At the rev-vdW-DF2 level, SrZnOTe [R3m] shows a net magnetic moment of 0.00 μB per formula unit.

At the r²SCAN+rVV10 level, magnesium manganese telluride (MgMn2Te3) [P4/nmm] shows a net magnetic moment of 0.00 μB per formula unit.

According to r²SCAN, TaPt3 intermetallic [P6_3/mmc] has a net magnetic moment of 0.00 μB per formula unit.

At the r²SCAN+rVV10 level, cesium gadolinium gold telluride (CsGdAuTe3) [Cmcm] shows a net magnetic moment of 0.00 μB per formula unit.

At the GGA-PBEsol level, cesium vanadium oxide (Cs3V5O14) [P31m] shows a net magnetic moment of 0.00 μB per formula unit.

At the r²SCAN level, indium vanadium oxide (In3VO6) [R-3] (remark: the magnetic order is undecided) shows a net magnetic moment of 0.00 μB per formula unit.

At the r²SCAN+rVV10 level, rubidium osmium nitride (Rb4OsN3) [P-1] shows a net magnetic moment of 0.00 μB per formula unit.

According to r²SCAN, cesium thallium fluoride (CsTl4F5) [C2/m] has a net magnetic moment of 0.00 μB per formula unit.

According to r²SCAN+rVV10, thallium magnesium bromide (TlMg2Br6) [P-1] has a net magnetic moment of 0.00 μB per formula unit.

According to r²SCAN, Ir4Pt3PdNi8O32 [Pmmm] has a net magnetic moment of 0.28 μB per formula unit.

According to r²SCAN+rVV10, ilmenite nickel titanate (remark: not the ground state) has a net magnetic moment of 2.0 μB per formula unit.

At the r²SCAN level, rubidium scandium chloride (RbSc2Cl6) [Fd-3m] shows a net magnetic moment of 1.00 μB per formula unit.

According to r²SCAN+U+rVV10, FrFeCl3 [C2/c] has a net magnetic moment of 0.00 μB per formula unit.

According to r²SCAN, cesium lead oxide (CsPb3O6) [C2/m] has a net magnetic moment of 0.00 μB per formula unit.

According to r²SCAN, AgPd2S3 [P-3m1] has a net magnetic moment of 0.00 μB per formula unit.

According to r²SCAN, strontium calcium phosphide (Sr2CaP2) [Cmc2_1] has a net magnetic moment of 0.00 μB per formula unit.

At the LDA level, iron cobalt boride (FeCoB) [Fmmm] shows a net magnetic moment of 2.60 μB per formula unit.

At the r²SCAN level, NaTlPdF6 [P-31c] shows a net magnetic moment of 0.00 μB per formula unit.

According to r²SCAN+D4, Ti2RhIrBi2 intermetallic [I-42d] has a net magnetic moment of 0.00 μB per formula unit.

At the r²SCAN+rVV10 level, diplatinum silicide (Pt2Si) [I4/mmm] shows a net magnetic moment of 0.00 μB per formula unit.

At the rev-vdW-DF2 level, CaSrSbI [R3m] shows a net magnetic moment of 0.00 μB per formula unit.

At the r²SCAN level, hafnium chromium boride (Hf2CrB2) [P4/mbm] shows a net magnetic moment of 0.00 μB per formula unit.

At the HSE level, Bi2Mn2CaSrH2 [Pmma] shows a net magnetic moment of 0.00 μB per formula unit.

According to r²SCAN, Ca4SbAsO [I4mm] has a net magnetic moment of 0.00 μB per formula unit.

At the r²SCAN+rVV10 level, VSbO3 [R-3] (remark: the magnetic order is undecided) shows a net magnetic moment of 0.00 μB per formula unit.

At the mBEEF level, barium niobium iron sulfide (Ba3NbFe2S9) [P-3m1] (remark: another spin order may be lower) shows a net magnetic moment of 8.70 μB per formula unit.

At the GGA-PBE level, L12 Co3Ti shows a net magnetic moment of 2.15 μB per formula unit.

According to GGA-PBEsol, L10 manganese aluminum (remark: other calculations of this phase find no net moment) has a net magnetic moment of 2.28 μB per formula unit.

According to r²SCAN+rVV10, BiAl2MgSbTe [P3m1] has a net magnetic moment of 0.00 μB per formula unit.

At the r²SCAN+rVV10 level, K2PoTe2 [Cmce] shows a net magnetic moment of 0.00 μB per formula unit.

According to r²SCAN, nickel copper tin selenide (Ni17CuSn4Se4) [P4mm] (remark: the magnetic order is undecided) has a net magnetic moment of 1.02 μB per formula unit.

At the r²SCAN+rVV10 level, Cs13Nb2In6As10 [P-1] (remark: the magnetic order is undecided) shows a net magnetic moment of 1.00 μB per formula unit.